Calculations on Ga4Sb3Bi (Pmm2) with r²SCAN yield a volume of the unit cell (8 atoms) of 237.1 Å³. With SG4, we obtain for La4Ru4SnGeSi2 (I4mm) a volume of the unit cell of 522.7 Å³, a number of atoms in the cell of 24 and a volume per atom of 21.78 Å³. Calculations on Pt2Co5 (C2/m) with PBEsol yield a volume of the unit cell of 167.5 Å³ and a number of atoms in the cell of 14. With PBEsol, we obtain for TiNbCo6 (P4/mmm) a volume of the unit cell (8 atoms) of 89.70 Å³. With vdW-DF-cx, we obtain for HgNbI4 (C2/m) (remark: doubtful: it relaxed to a cell whose proportions differ from the given one's by over 8%) a volume of the unit cell (12 atoms) of 404.7 Å³ and a volume per atom of 33.72 Å³. Calculations on AlGaPtO5 (P2/c) with r²SCAN yield a volume of the unit cell of 319.4 Å³ and a number of formula units Z of 4. With r²SCAN, we obtain for Hg2PbF6 (Immm) a volume of the unit cell (18 atoms) of 272.5 Å³. Calculations on InGa4As4P (Imm2) with PET-MAD-S 1.6 (machine-learned potential) yield a volume of the unit cell of 466.9 Å³ and a number of formula units Z of 2. With AM05, we obtain for L12 Au3Ni a volume of the unit cell of 61.22 Å³ and a number of atoms in the cell of 4. Calculations on BeCaBaSb2 (Cmc21) with HSE06 yield a volume of the unit cell (Z = 4) of 599.0 Å³. With PBEsol, we obtain for vacancy-ordered double perovskite cesium chlorostannate (Fm-3m) a volume of the unit cell of 1107 Å³ and a number of formula units Z of 4. Calculations on Zr2AsP (R3m) with r²SCAN yield a volume of the unit cell (hexagonal axes, 12 atoms) of 233.6 Å³. With r²SCAN, we obtain for AlYN2 (P3121) a volume of the unit cell of 157.6 Å³ and a number of formula units Z of 3. Calculations on Co4ZrHf (F-43m) with r²SCAN yield a volume of the unit cell of 331.2 Å³ and a number of atoms in the cell of 24. Calculations on HgCd4S2Te3 (Cm) with Stillinger-Weber (force field) yield a volume of the unit cell (20 atoms) of 600.3 Å³ and a volume per atom of 30.02 Å³. With HSEsol, we obtain for ScIr2NiB (P4/mmm) a volume of the unit cell of 64.21 Å³, a number of atoms in the cell of 5 and a volume per atom of 12.84 Å³. With rev-vdW-DF2, we obtain for MoLa4SeS2Te8 (Cm) a volume of the unit cell (32 atoms) of 939.7 Å³. With r²SCAN+D3(BJ), we obtain for Zn3Ga3Si2TaO14 (P321) a volume of the unit cell (23 atoms) of 251.1 Å³ and a volume per atom of 10.92 Å³. Calculations on Be2Ca3BaN4 (Amm2) with r²SCAN yield a volume of the unit cell of 322.9 Å³ and a number of atoms in the cell of 20. With r²SCAN, we obtain for AuSn2In2 (C222) a volume of the unit cell of 501.0 Å³ and a number of formula units Z of 4. With GFN1-xTB (tight binding), we obtain for aluminium arsenide a volume of the unit cell of 173.6 Å³ and a number of atoms in the cell of 8. Calculations on Sn2CSi5 (Cmm2) with PET-OMat-S (machine-learned potential) yield a volume of the unit cell of 331.9 Å³ and a number of atoms in the cell of 16. Calculations on BAl3N3P (Amm2) with r²SCAN+rVV10 yield a volume of the unit cell (16 atoms) of 176.9 Å³. With r²SCAN, we obtain for ZnTi4 (Fmmm) a volume of the unit cell (Z = 4) of 331.8 Å³. Calculations on PdMnO6 (P1) with r²SCAN+rVV10 yield a volume of the unit cell of 91.92 Å³ and a number of atoms in the cell of 8. Calculations on Ir6CoFe2 (P-31m) with HISS yield a volume of the unit cell of 121.8 Å³ and a number of formula units Z of 1. With r²SCAN, we obtain for Ge4SnTe5 (Immm) a volume of the unit cell of 555.2 Å³ and a number of formula units Z of 2. With BEEF-vdW, we obtain for TaVCB (P-6m2) a volume of the unit cell of 50.85 Å³ and a number of formula units Z of 1. Calculations on LuScO3 (R-3c) with PBE yield a volume of the unit cell (hexagonal axes, 30 atoms) of 402.8 Å³. Calculations on Au2Y (I4/mmm) with revPBE+D3 yield a volume of the unit cell (6 atoms) of 120.6 Å³. With rev-vdW-DF2, we obtain for RbOH·H2O (Cmc21) a volume of the unit cell (Z = 4) of 277.4 Å³. Calculations on CaMoB2O6 (C2/c) with r²SCAN+U yield a volume of the unit cell of 443.6 Å³ and a number of atoms in the cell of 40.